Task: estimate the rVV10 result for HfMoSe3Te (Pm) (remark: another spin order may be lower).
Answer: net moment per formula unit 0.84 μB

Q: What does r²SCAN+D4 give for zirconium telluride (ZrTe5) (Cmcm, #63)?
A: The net moment per formula unit is 0.00 μB.

Task: estimate the r²SCAN+rVV10 result for magnesium gallium aluminum sulfide (MgGaAlS4) (I-4, #82).
Answer: net moment per formula unit 0.00 μB

Task: estimate the r²SCAN+rVV10 result for CsDyTe4 (P4/nbm) (remark: 4f moments left out).
Answer: net moment per formula unit 0.00 μB

Q: What does HSE06 give for zinc manganese oxide (Zn2MnO3) (P-3m1, #164) (remark: another spin order may be lower)?
A: The net moment per formula unit is 5.00 μB.

Q: What does r2SCAN give for MnRu5Al6 intermetallic (Cmmm, #65)?
A: The net moment per formula unit is 0.00 μB.

Task: estimate the r²SCAN+rVV10 result for tetragonal BaNi2As2 (I4/mmm).
Answer: net moment per formula unit 0.00 μB

Task: estimate the r²SCAN+rVV10 result for Li2SiS3 (Cmc2_1, #36).
Answer: net moment per formula unit 0.00 μB

Q: What does r2SCAN give for TiMoRe2 intermetallic (P4/mmm, #123)?
A: The net moment per formula unit is 0.00 μB.

Q: What does r2SCAN give for tungsten molybdenum oxide (WMoO6) (P4mm, #99)?
A: The net moment per formula unit is 0.00 μB.

Task: estimate the r²SCAN+rVV10 result for barium copper telluride (BaCu2Te2) (Pnma, #62).
Answer: net moment per formula unit 0.00 μB

Q: What does r2SCAN give for TlVO2(SeO3) (Pna2_1, #33)?
A: The net moment per formula unit is 0.00 μB.

Task: estimate the r2SCAN result for MnFe2PtNi2 (C2/m) (remark: another spin order may be lower).
Answer: net moment per formula unit 11.52 μB

Q: What does r2SCAN give for copper zinc gallium sulfide (CuZn3GaS5) (P1, #1)?
A: The net moment per formula unit is 0.00 μB.

Q: What does r2SCAN give for MnCoPt intermetallic (I4mm, #107)?
A: The net moment per formula unit is 0.00 μB.

Q: What does r²SCAN+rVV10 give for sodium cadmium tin sulfide (Na2CdSnS4) (I-4, #82)?
A: The net moment per formula unit is 0.00 μB.